r²SCAN+rVV10, against HSE06's band edges predicts that H at an interstitial site in orthorhombic Al4GaSb5 in Imm2 has a deepest defect transition level, from the nearer of the VBM and CBM of 0.56 eV, a donor level below the CBM of 1.04 eV, an E_A − E_V of 0.56 eV and a defect formation energy of interstitial hydrogen in the +1 charge state for E_F at the top of the valence band of 1.37 eV.
r²SCAN predicts that orthorhombic RhW3Ta4 in Pmmm has an incompressibility of 258 GPa.
GGA-PBEsol gives rhombohedral Mo2Ti3 in R-3m a computed band gap of 0.0 eV.
HSE06 + spin-orbit coupling gives free carriers (electrons) in rhombohedral Ca3SiO5 in R3m a peak thermoelectric power factor per relaxation time at 300 K of 2.9 ×10¹⁰ W/(m K² s), a peak thermoelectric power factor per relaxation time at 600 K of 7.9 ×10¹⁰ W/(m K² s) and a peak thermoelectric power factor per relaxation time at 900 K of 14 ×10¹⁰ W/(m K² s).
r²SCAN gives orthorhombic Au6Cu5Rh in Immm a ⟨V_Bader⟩(Rh) of 15.2 Å^3, a ⟨V_Bader⟩(Cu) of 10.9 Å^3 and a ⟨V_Bader⟩(Au) of 17.8 Å^3.
r²SCAN gives Sc2HfRh4Zn in R-3m a ⟨V_Bader⟩(Sc) of 9.7 Å^3, a ⟨V_Bader⟩(Hf) of 12.7 Å^3, a ⟨V_Bader⟩(Rh) of 20.4 Å^3 and a ⟨V_Bader⟩(Zn) of 13.1 Å^3.
r²SCAN+rVV10 gives P6/mmm LaGa2(0001) on Fm-3m Al(111) a work of separation (WoS) of 2.13 J/m2, a minimum interfacial distance of 3.09 Å and a work function of LaGa2 minus that of Al of -0.695 eV.
r²SCAN+rVV10 gives triclinic PuPS4 in P-1 a hole effective mass parallel to the layers of 17 m₀, an effective hole mass for density of states calculations of 11 m₀, a valence-band effective DOS at 300 K of 9.3e+20 per cm³, an energy separation to the next valence band of the same spin of 0.01 eV and a magnitude of the VBM offset between spin channels of 1.05 eV.
r²SCAN gives orthorhombic Pd2RhTi3 in Pmmm a C44 of 72.2 GPa, a C55 of 28.8 GPa and a C66 of 73.6 GPa.
r²SCAN gives monoclinic Zr8O2N3 in C2/m a ⟨V_Bader⟩(Zr) of 17.0 Å^3, a ⟨V_Bader⟩(O) of 10.6 Å^3 and a ⟨V_Bader⟩(N) of 11.9 Å^3.
r²SCAN+U gives rhombohedral Mo3KFr2F12 in R-3m a net magnetic moment μ of 0.2 μB/atom.
r²SCAN+rVV10 gives fcc Ni (100) on ferroelectric orthorhombic ZrO2 (100) (remark: this method failed a lab check: work of separation) a work of separation (WoS) of 2.03 J/m2.
MACE-MPA-0 (machine-learned potential) predicts that monoclinic CoPtSi2 in P21 has a G_Hill of 43.71 GPa, a Young's modulus (Voigt–Reuss–Hill average) of 122.5 GPa, a polycrystalline Poisson's ratio ν (Hill average) of 0.401, a longitudinal sound velocity v_l (polycrystalline) of 5.101 km/s, a polycrystalline transverse sound velocity of 2.072 km/s and an elastic-constant Debye temperature T_D of 299.8 K.
PBEsol on HSE06 bands + spin-orbit coupling predicts that orthorhombic Al4P3Sb in Amm2 (+2% uniaxial strain along [100]) has a directionally averaged electron mobility at 300 K of 496.7 cm²/(V s), an electron mobility along the stress direction at 300 K of 467.7 cm²/(V s), a mean electron mobility transverse to the applied stress at 300 K of 511.2 cm²/(V s), a directionally averaged hole mobility at 300 K of 318.3 cm²/(V s), a 300 K mobility of holes in the loading direction of 642.8 cm²/(V s) and a μ_p (⊥ stress, avg., 300 K) of 156.0 cm²/(V s).
r²SCAN gives monoclinic NbBaF7 in P21/m a distance between the nearest niobium and fluorine atoms of 1.91 Å and a distance between the nearest barium and fluorine atoms of 2.67 Å.
r²SCAN predicts that Cr2RhIr in Pmmm has a Weiss temperature of -861 K.
r²SCAN+rVV10 gives antiperovskite AlLa3N in Pm-3m a Drude plasma energy ħΩ_p of 3.37 eV, a Fermi velocity v_F (rms) of 5.00 ×10⁵ m/s and a figure of merit ρ_0λ of 21.8 ×10⁻¹⁶ Ω m².
GGA-PBEsol predicts that trigonal In2Ag2MgSr in P-3m1 has a density of electronic states g(E) within roughly 0.2 eV on either side of the Fermi level of 0.428 states/eV per atom.
r²SCAN gives the interface between PtSb and BAs (001) an interfacial energy of 0.48 J/m2.
r²SCAN+U gives triclinic V3FeMg2O11 in P-1 an atomic volume of 12 Å³/atom.
r²SCAN+rVV10 predicts that triclinic ZnBi2F12 in P-1 has a maximum phonon wavenumber of 616 cm⁻¹, a frequency of the uppermost LO branch as q → 0 of 616 cm⁻¹, a first moment of the normalized phonon density of states of 268 cm⁻¹, a Debye temperature θ_D from the average phonon frequency of 515 K, a max. phononic bandgap width of 101 cm⁻¹ and a zero-point vibrational energy of 49.9 meV atom⁻¹.
PBEsol + spin-orbit coupling predicts that hexagonal Sn2Pd6As in P-62m has a ħω_max of 32 meV.
r²SCAN+rVV10 predicts that Cd4TeSeS2 in I-42m (at 300 K) has a phonon frequency below which 50% of the heat is carried of 25 cm⁻¹ and a phonon frequency below which 90% of the heat is carried of 67 cm⁻¹.
r²SCAN predicts that K5CuO2(CO3) in Aem2 has a formation energy relative to the convex hull of 18 meV atom⁻¹, an atomization energy per atom of 4.03 eV/atom and a mass density of 2.40 g cm⁻³.